At the r2SCAN+rVV10 level, monoclinic InRbAs (C2/m, No. 12) shows an electron effective mass m$_e$* along the b direction of 0.17 m₀, an electron effective mass m$_e$* at 3° to [10−1] of 0.29 m₀ and an electron effective mass m$_e$* at 23° to [101] of 0.66 m₀.

According to r2SCAN+rVV10, monoclinic RhScCl$_6$ (C2, No. 5) has an electron effective mass m$_e$* at 5° to [101] of 1.8 m₀, an electron effective mass m$_e$* along the b direction of 6.2 m₀ and an electron effective mass m$_e$* at 5° to [10−1] of 22 m₀.